Computed values

AuCaF$_{5}$ (P$\bar{1}$, triclinic), -0.5% (001) biaxial strain
functional: r²SCAN
relative change in the (001) interplanar spacing: 0.349 %

TaTiRuO$_{6}$ (P4$_{2}$nm, tetragonal), -1% (001) biaxial strain
functional: r²SCAN
relative change in the (001) interplanar spacing: 1.105 %

CuAl2-type Cr$_{2}$B, +2% (001) biaxial strain
functional: r²SCAN
relative change in the (001) interplanar spacing: -1.515 %

Ni$_{2}$Co$_{2}$Fe$_{3}$Mn$_{3}$ (P4mm, tetragonal), -1.5% (001) biaxial strain
functional: GGA-PBEsol
remark: doubtful
relative change in the (001) interplanar spacing: 1.334 %

RuTiHf$_{2}$ (P4/mmm, tetragonal), +1.5% (001) biaxial strain
functional: r²SCAN
relative change in the (001) interplanar spacing: -1.571 %

Mo$_{8}$Nb (I4/mmm, tetragonal), -1% (001) biaxial strain
functional: r²SCAN
relative change in the (001) interplanar spacing: 0.671 %